Within r²SCAN, Y2CBi (space group P6_3/mmc) is found to have a unit cell volume (8 atoms) of 182.4 Å³.
Hg2Zn3Se3Te2 (space group Cm) was studied in HSE, where its unit-cell volume equals 554.9 Å³ and its number of formula units Z equals 2.
Within r²SCAN, MoMnRuIr5 (space group Amm2) is found to have a unit cell volume (Z = 2) of 225.4 Å³ and a volume per atom of 14.09 Å³.
MgInAlO4 (space group R3m) was studied in PBEsol+U, where its unit-cell volume (hexagonal axes, 21 atoms) equals 235.1 Å³.